Computed values

Within r²SCAN + SOC, free carriers (electrons) in lithium niobium oxide Li2Nb4O11 (C2/m) is found to have a thermoelectric power at 600 K and a carrier density of 1e+18 cm⁻³ of -668 μV K⁻¹, a thermoelectric power at 600 K and a carrier density of 1e+19 cm⁻³ of -470 μV K⁻¹, a thermoelectric power at 600 K and a carrier density of 1e+20 cm⁻³ of -271 μV K⁻¹ and a thermoelectric power at 600 K and a carrier density of 1e+21 cm⁻³ of -81 μV K⁻¹.
ZnIn3AsTe4 (P1) was studied in r²SCAN + SOC (remark: The undoped crystal's own electrons and holes change the coefficient by 10 μV/K or more up to 10¹⁸ per cm³ at 900 K, and the second set's often at heavier doping and lower temperature too. Those values hang on the gap, and on giving electrons and holes the same relaxation time. r2SCAN usually makes a gap too narrow. HSE06 gives these bands a gap of 1.20 eV), where its electrical conductivity per relaxation time σ/τ of the undoped material in its most conductive direction at 600 K equals 0.00040 ×10¹⁸ per Ω m s, its electrical conductivity per relaxation time σ/τ of the undoped material in its most conductive direction at 900 K equals 0.014 ×10¹⁸ per Ω m s, its second-highest principal conductivity over scattering time at 600 K without doping equals 0.00039 ×10¹⁸ per Ω m s, its second-highest principal conductivity over scattering time at 900 K without doping equals 0.014 ×10¹⁸ per Ω m s, its electrical conductivity divided by relaxation time (undoped, third-best conducting axis, 600 K) equals 0.00036 ×10¹⁸ per Ω m s and its electrical conductivity divided by relaxation time (undoped, third-best conducting axis, 900 K) equals 0.013 ×10¹⁸ per Ω m s.